{"formula": "La2Ti2O7", "sg": "Cmc21", "xc": "r²SCAN", "total magnetic moment per formula unit [μB]": 0.00}
{"formula": "Lu4SbAs3", "sg": "R-3m", "xc": "r²SCAN+rVV10", "total magnetic moment per formula unit [μB]": 0.00}
{"formula": "Mn3SiSe5", "sg": "Pmn21", "xc": "r²SCAN+rVV10", "total magnetic moment per formula unit [μB]": 0.00}
{"formula": "RuNi3Co3Al", "sg": "R3m", "xc": "GGA-PBEsol", "remark": "another spin order may be lower", "total magnetic moment per formula unit [μB]": 5.48}
{"formula": "Mg3NiO4", "sg": "Cmmm", "xc": "OFR2", "remark": "other calculations of this phase find no net moment", "total magnetic moment per formula unit [μB]": 2.0}
{"formula": "CuCr2S4", "sg": "P2/m", "xc": "LDA", "remark": "other calculations of this phase find no net moment", "total magnetic moment per formula unit [μB]": 5.04}
{"formula": "Mg2OSe", "sg": "Pmmn", "xc": "r²SCAN", "total magnetic moment per formula unit [μB]": 0.00}
{"formula": "Bi2OS2", "sg": "P4/nmm", "xc": "r²SCAN+D4", "total magnetic moment per formula unit [μB]": 0.00}